{"compound": "Bi4O3Se3", "space_group": "C2, no. 5", "method": "PBE+D3(BJ)", "volume of the conventional unit cell [Å³]": 453.4, "number of formula units Z": 2}
{"compound": "MgZrRhAl", "space_group": "F-43m", "method": "vdW-DF-cx", "unit-cell volume (Z = 4) [Å³]": 263.7}
{"compound": "KNbSe3", "space_group": "R3m", "method": "MACE-MPA-0 (machine-learned potential)", "unit cell volume (hexagonal axes) [Å³]": 423.3, "number of atoms in the cell": 15}
{"compound": "AuBiCa2", "space_group": "Immm, no. 71", "method": "PET-OMat-S (machine-learned potential)", "cell volume [Å³]": 222.7, "number of formula units Z": 2, "volume per atom [Å³]": 27.84}
{"compound": "GeHfO6Si", "space_group": "P2, no. 3", "method": "PBE", "conventional cell volume [Å³]": 168.1, "number of formula units Z": 1}
{"compound": "S2Sb", "space_group": "C2/m, no. 12", "method": "r²SCAN+D4", "cell volume (24 atoms) [Å³]": 579.4, "volume per atom [Å³]": 24.14}
{"compound": "Co2IrPdSi2", "space_group": "P-4m2, no. 115", "method": "MACE-MPA-0 (machine-learned potential)", "unit cell volume [Å³]": 82.99, "number of atoms in the cell": 6, "volume per atom [Å³]": 13.83}
{"compound": "rock-salt CTi", "method": "PET-OMAD-S (machine-learned potential)", "cell volume (Z = 4) [Å³]": 79.13, "volume per atom [Å³]": 9.891}
{"compound": "CCrNa3O7Si", "space_group": "P2_1/m, no. 11", "method": "r²SCAN+rVV10", "unit-cell volume [Å³]": 292.8, "number of formula units Z": 2, "volume per atom [Å³]": 11.26}
{"compound": "Sr3Ag2Sn2P4", "space_group": "P-3m1", "method": "r2SCAN", "unit cell volume [Å³]": 271.8, "number of formula units Z": 1}
{"compound": "PdSb2U", "space_group": "P4/nmm, no. 129", "method": "r2SCAN", "unit-cell volume [Å³]": 186.4, "number of atoms in the cell": 8, "volume per atom [Å³]": 23.30}
{"compound": "Au2In3Zn", "space_group": "Pn-3m, no. 224", "method": "optB88-vdW", "cell volume (Z = 2) [Å³]": 281.7}
{"compound": "rutile O2Sn", "method": "PBEsol", "volume of the conventional unit cell (6 atoms) [Å³]": 73.28, "volume per atom [Å³]": 12.21}
{"compound": "InNi3Sn2", "space_group": "Cmcm, no. 63", "method": "PET-OMat-S (machine-learned potential)", "conventional cell volume (Z = 4) [Å³]": 421.3}
{"compound": "DyMgSi", "space_group": "Pnma", "method": "r2SCAN", "unit cell volume [Å³]": 256.3, "number of formula units Z": 4}
{"compound": "Cl6HfTl2", "space_group": "Fm-3m, no. 225", "method": "r²SCAN+rVV10", "unit-cell volume [Å³]": 968.8, "number of atoms in the cell": 36}
{"compound": "Zr5In", "space_group": "Cmmm", "method": "r²SCAN+SOC", "cell volume (12 atoms) [Å³]": 273.1, "volume per atom [Å³]": 22.76}
{"compound": "STa", "space_group": "R-3m, no. 166", "method": "AM05", "unit cell volume (hexagonal axes, Z = 3) [Å³]": 90.36, "volume per atom [Å³]": 15.06}
{"compound": "HfO8Pb2Si", "space_group": "I-4m2, no. 119", "method": "PET-OMat-S (machine-learned potential)", "unit cell volume [Å³]": 320.4, "number of formula units Z": 2, "volume per atom [Å³]": 13.35}
{"compound": "Ca2Pb", "space_group": "Fm-3m, no. 225", "method": "PET-OMat-S (machine-learned potential)", "unit cell volume (Z = 4) [Å³]": 445.7}
{"compound": "CaMg3P4Zn2", "space_group": "P-3m1, no. 164", "method": "r2SCAN", "unit cell volume [Å³]": 190.9, "number of formula units Z": 1}
{"compound": "IrMo2Ni", "space_group": "I4/mmm, no. 139", "method": "PET-OMat-S (machine-learned potential)", "cell volume V [Å³]": 112.6, "number of formula units Z": 2}
{"compound": "CLa2N3Th2", "space_group": "R-3m, no. 166", "method": "r2SCAN", "volume of the unit cell (hexagonal axes) [Å³]": 444.2, "number of atoms in the cell": 24}
{"compound": "AuBaSn3", "space_group": "P4/nmm, no. 129", "method": "r2SCAN", "volume of the unit cell (Z = 2) [Å³]": 289.4}